Calculated properties

crystal, space group, functional, remark, result
cubic O3RuSr, -, rSCAN, -, magnetic moment 2.16 μB per formula unit
Na6O(SO4)2, Fm-3m, r2SCAN, -, total magnetic moment per formula unit 0.00 μB
Al3Co3FePt, R-3m, r2SCAN, -, total magnetic moment 6.0 μB/formula unit
InO3V, P2/c, r²SCAN+U, -, net moment 0.00 μB per formula unit
FeS4V4, I4/m, mBEEF, another spin order may be lower, net moment 1.67 μB/formula unit
Ca3N, P-3m1, BEEF-vdW, -, magnetic moment 0.00 μB/formula unit
Co4NbNi, F-43m, PBEsol, -, net moment 3.73 μB per formula unit
LiZn3Ga, Cmcm, r²SCAN+rVV10, -, total magnetic moment per formula unit 0.00 μB
CuO2Zn, P-4m2, WC, "doubtful: a missing or small moment may come from starting with too little spin, or none", magnetic moment 0.00 μB per formula unit
Al2Ca3O6, R-3, r²SCAN+rVV10, -, total spin moment 0.00 μB/formula unit
BiMnPd5, P4/mmm, r2SCAN, -, net moment per formula unit 4.65 μB
H6K2Mn, Fm-3m, MS0, other calculations of this phase find no net moment, net magnetic moment per formula unit 3.00 μB
Mn3Cu2Mg3, Immm, r2SCAN, another spin order may be lower, total magnetic moment 12.05 μB per formula unit
BaOs4Bi12, Im-3, r2SCAN, -, net magnetic moment 0.00 μB/formula unit
Au4La3, R-3, r2SCAN, -, total magnetic moment 0.00 μB per formula unit
AlNa4O8V3, C2/m, r²SCAN+U, -, net moment 2.00 μB/formula unit
S4SnV, P-3m1, PBE+D3(BJ), another spin order may be lower, magnetic moment per formula unit 1.00 μB
Al3As4Ga, P-43m, r2SCAN, -, magnetic moment per formula unit 0.00 μB
FeAu5, Cmmm, HSE06, another spin order may be lower, magnetic moment 3.71 μB per formula unit
CdCrF5, Immm, r²SCAN+U, -, magnetic moment 0.00 μB per formula unit
O9P4, R-3, r²SCAN+D4, -, magnetic moment 0.00 μB per formula unit
MnO3Si, I41/a, r²SCAN+U, -, net moment 0.00 μB per formula unit
BiLiNi, P63/mmc, r²SCAN+rVV10, -, net moment 0.00 μB/formula unit
BaH6KSc, F-43m, r²SCAN+rVV10, -, total magnetic moment 0.00 μB/formula unit
CaGe2HfSe6, R3, HSE06+D3, -, total magnetic moment per formula unit 0.00 μB
NdPS, Pnma, r2SCAN, 4f moments left out, total spin moment 0.00 μB/formula unit
MnPd, Cmmm, HSE06, not the ground state; doubtful: it relaxed to a cell whose proportions differ from the given one's by over 8%, total magnetic moment 4.67 μB/formula unit
CsLiSO3·2H2O, Cm, r2SCAN, -, total spin moment per formula unit 0.00 μB
Cr2Fe2NiO8, Cmce, PBE+U, another spin order may be lower, net magnetic moment 8.00 μB/formula unit
B6O12Te, P6, HSE06, -, total spin moment 0.00 μB/formula unit
AlOSnTaTi5, Pmn21, r2SCAN, the magnetic order is undecided, magnetic moment per formula unit 0.6 μB
AuLa12Ni23Rh36, P-6m2, r2SCAN, -, net moment 0.00 μB/formula unit